Calculated properties

Ba2Pd6ZnIn [R-3]
functional: r2SCAN meta-GGA
single-crystal elastic constant C11: 124 GPa
single-crystal elastic constant C12: 57.6 GPa
single-crystal elastic constant C13: 58.9 GPa
single-crystal elastic constant C33: 107 GPa
single-crystal elastic constant C44: 7.8 GPa
single-crystal elastic constant C14: -1.6 GPa

pyrite FeS2 [Pa-3], at 600 K
functional: r2SCAN meta-GGA
cubic-to-harmonic force ratio in percent at classical thermal displacements: 14
percent of heat-carrying phonon scattering due to four-phonon processes: 13
tunnelling contribution as a percentage of thermal conductivity: 2

Mg3Pd4 [R-3, #148]
functional: r2SCAN meta-GGA
cell volume per atom: 15 A^3/atom

Li2Ga2S3Te [C2, #5]
functional: DFT (PBEsol)
lowest zone-centre optic mode frequency (negative when imaginary): 77.16 cm⁻¹

K3ScSb2 [Ibam, #72]
functional: r2SCAN+rVV10
electron effective mass mn* (density of states): 3.6 m_0
effective DOS Nc (T = 300 K): 1.7e+20 cm^-3
E_CB2 − E_CB1: 0.00 eV
mh*: 1.2 m_0
hole DOS mass mdh: 2.9 m_0
Nv at 300 K: 1.3e+20 cm^-3

Rh3Sb [P63/mmc]
functional: MS-B86bl
calculated Eg: 0.0 eV

DyRuB2 [Pnma, #62]
functional: r2SCAN meta-GGA
single-crystal elastic constant C44: 137 GPa
single-crystal elastic constant C55: 123 GPa
single-crystal elastic constant C66: 96.5 GPa

ScInS2 [P63/mmc], (11-20) surface, 3.7 Å film
functional: HSE06 hybrid DFT
surface IP: 6.1 eV

Ga27As25N2 [P1, #1]
functional: r2SCAN meta-GGA
band gap Eg neglecting spin-orbit coupling (r2SCAN): 0.47 eV

double perovskite La2MnTiO6, temp. 600 K
functional: r2SCAN+U
Λ_median of heat-carrying phonons: 19 nm
median group velocity of heat-carrying phonons: 3.0 km/s
τ_median of heat-conducting phonons: 5.1 ps

ytterbium fluoride [Pnma, #62]
functional: r2SCAN meta-GGA
avg. Bader charge (Yb): 2.38 e
avg. Bader charge (F): -0.79 e

BaIrSbO6 [P312, #149]
functional: r2SCAN meta-GGA
vibrational free energy F_vib at T = 50 K: 65 meV atom⁻¹
vibrational free energy F_vib at T = 100 K: 62 meV atom⁻¹
vibrational free energy F_vib at T = 200 K: 51 meV atom⁻¹
vibrational free energy F_vib at T = 298 K: 32 meV atom⁻¹
vibrational free energy F_vib at T = 600 K: -61 meV atom⁻¹
vibrational free energy F_vib at T = 1000 K: -240 meV atom⁻¹

K2IrCl5·H2O [Pnma, #62]
functional: r2SCAN meta-GGA
compression modulus: 18 GPa

Ce3(BO3)S3 [P-1, #2]
functional: r2SCAN meta-GGA
E_hull: 0.0 meV atom⁻¹
atomization energy per atom: 6.41 eV atom⁻¹
density: 5.14 g/cm³

largely disordered CaIr on amorphous Al2O3 with 2 O/nm² between them
functional: r2SCAN meta-GGA
remark: a learned potential made the glass; this method failed its lab check
effective work function (EWF): 3.078 eV

Ce2GaAl4Si [Amm2, #38]
functional: DFT (PBEsol)
compression modulus: 81 GPa

Cr2IrPt [Pmm2, #25]
functional: r2SCAN meta-GGA
density of states at the Fermi level: 0.69 per eV per atom

LiCoSe2 [R-3m, #166]
functional: r2SCAN meta-GGA
formation energy per atom: -0.7 eV atom⁻¹

HfFe6Al6 [Immm, #71]
functional: r2SCAN meta-GGA
compression modulus: 133 GPa

CaNiSiO4·H2O [Cc, #9]
functional: HSE06 hybrid DFT
calculated direct band gap: 4.63 eV

ScHg2Sn [I4/mmm, #139]
functional: r2SCAN+rVV10
cell volume per atom: 24 A^3/atom

SrMnCdP [P4/nmm, #129]
functional: DFT (PBEsol)
formation energy per atom: -0.6 eV atom⁻¹

MnPd5Sb [P4/mmm, #123]
functional: r2SCAN meta-GGA
worst-axis resistivity scaling figure of merit ρ0 × λ: 19.0 ×10⁻¹⁶ Ω m²
current spin polarisation P: 43 %

antiperovskite Ti3AlC, +1.2% (001) biaxial strain
functional: r2SCAN meta-GGA
electronic DOS in a window of about ±0.2 eV centered on the Fermi energy: 0.592 states/eV per atom
strain energy per atom: 4.853 meV atom⁻¹
average in-plane normal stress (+ tensile, − compressive): 4.296 GPa